Simulation summary

Calculations on monoclinic Sr₂CeThP₄ (strontium cerium thorium phosphide) [P2/m] with r²SCAN+rVV10 yield an E above hull of 2 meV/atom, a crystal binding energy relative to isolated atoms of 5.16 eV atom⁻¹, a volumetric mass density of 5.16 g/cm³ and a formation energy per atom including spin-orbit coupling of -1.567 eV atom⁻¹.
Calculations on triclinic Hf₂ON₂ [P1] with r²SCAN yield an E above hull of 72 meV/atom, a crystal binding energy relative to isolated atoms of 7.43 eV atom⁻¹, a volumetric mass density of 11.29 g/cm³ and a formation energy per atom including spin-orbit coupling of -2.393 eV atom⁻¹.
Calculations on rhombohedral KLi₂YCl₆ (potassium lithium yttrium chloride) [R3] with r²SCAN+rVV10 yield an E above hull of 43 meV/atom, a crystal binding energy relative to isolated atoms of 4.02 eV atom⁻¹ and a volumetric mass density of 2.45 g/cm³.
Calculations on orthorhombic SbNS₂Cl₆ [Immm] with r²SCAN+rVV10 yield an E above hull of 72 meV/atom, a crystal binding energy relative to isolated atoms of 2.70 eV atom⁻¹, a volumetric mass density of 2.72 g/cm³ and a formation energy per atom including spin-orbit coupling of -0.531 eV atom⁻¹.
Calculations on orthorhombic KPSe₂S [Immm] with r²SCAN+rVV10 yield an E above hull of 22 meV/atom, a crystal binding energy relative to isolated atoms of 3.25 eV atom⁻¹ and a volumetric mass density of 3.12 g/cm³.
With r²SCAN+rVV10, we obtain for orthorhombic InNb₄Te₈ (indium niobium telluride) [Imm2] an E above hull of 0.0 meV/atom, a crystal binding energy relative to isolated atoms of 4.36 eV atom⁻¹, a volumetric mass density of 6.89 g/cm³ and a formation energy per atom including spin-orbit coupling of -0.527 eV atom⁻¹.
With r²SCAN+rVV10, we obtain for K2TlAsCl6 [R3] an E above hull of 48 meV/atom, a crystal binding energy relative to isolated atoms of 2.99 eV atom⁻¹, a volumetric mass density of 3.11 g/cm³ and a formation energy per atom including spin-orbit coupling of -1.464 eV atom⁻¹.
With r²SCAN, we obtain for Ca2H3Cl [P-3m1] an E above hull of 19 meV/atom, a crystal binding energy relative to isolated atoms of 3.27 eV atom⁻¹ and a volumetric mass density of 2.35 g/cm³.
With r²SCAN, we obtain for Na2ZnGeS4 [I-4] an E above hull of 11 meV/atom, a crystal binding energy relative to isolated atoms of 3.40 eV atom⁻¹ and a volumetric mass density of 2.85 g/cm³.
Calculations on monoclinic Cs₃PmBi₂Te₆ (cesium promethium bismuth telluride) [C2/m] with r²SCAN+rVV10 (remark: 4f levels left out) yield an E above hull of 5 meV/atom, a volumetric mass density of 5.89 g/cm³ and a formation energy per atom including spin-orbit coupling of -1.008 eV atom⁻¹.
Calculations on copper metaborate CuB₂O₄ with r²SCAN yield an E above hull of 0.0 meV/atom, a crystal binding energy relative to isolated atoms of 6.04 eV atom⁻¹ and a volumetric mass density of 4.01 g/cm³. As measured, CuB2O4 (I-42d) has a density of 3.859 g/cm³ (tetragonal).
With r²SCAN, we obtain for orthorhombic AcAg₂BSe₄ [I222] an E above hull of 21 meV/atom, a crystal binding energy relative to isolated atoms of 4.05 eV atom⁻¹, a volumetric mass density of 6.93 g/cm³ and a formation energy per atom including spin-orbit coupling of -0.854 eV atom⁻¹.